First-principles data

r2SCAN run on orthorhombic barium nickel phosphide (BaNiP) in Cmce finished: M_tot per f.u. = 0.00 μB
PBE run on hexagonal intermetallic LaCo5Ga in P63/mmc (remark: another spin order may be lower) finished: M_tot per f.u. = 6.0 μB
PBEsol run on RbCdBrCl2 in P4/mbm finished: M_tot per f.u. = 0.00 μB
r²SCAN+U run on rhombohedral VSi(BO3)2 in R-3 finished: M_tot per f.u. = 0.00 μB
LDA run on Li4FeP2 in Immm (remark: another spin order may be lower) finished: M_tot per f.u. = 2.55 μB
r2SCAN run on C15b ZrNi5 finished: M_tot per f.u. = 1.55 μB
r²SCAN+U run on cubic cesium rubidium plutonium fluoride (Cs2RbPuF6) in Fm-3m finished: M_tot per f.u. = 5.0 μB
PBEsol run on cubic SnSrFeBiO6 in F-43m (remark: not the ground state) finished: M_tot per f.u. = 2.93 μB